Computed values

Formula	Space group	Method	Conventional cell volume [Å³]	Number of atoms in the cell
Zn2Cd2Se3Te	Pmm2	DFT (PBE)	224.2	8